DFT results

CrRh6Al5 [Immm]
functional: r²SCAN
magnetization M: 0.00 μB/atom

Mn2FeZnC [P4/mmm]
functional: vdW-DF2
magnetization M: 1.21 μB/atom

calcium zirconium borate [R-3]
functional: r²SCAN
magnetization M: 0.00 μB/atom

Nb4SiTe4 [Pbam]
functional: r²SCAN
magnetization M: 0.00 μB/atom

AuVSe2 [P6_3/mmc]
functional: r²SCAN
magnetization M: 0.00 μB/atom

UGeTe [I4/mmm]
functional: r²SCAN
magnetization M: 0.00 μB/atom

V2S3Te [P3m1], fixed Ge2S3Te cell
functional: r²SCAN+rVV10
magnetization M: 0.39 μB/atom

Zr3P [Cmcm]
functional: r²SCAN
magnetization M: 0.00 μB/atom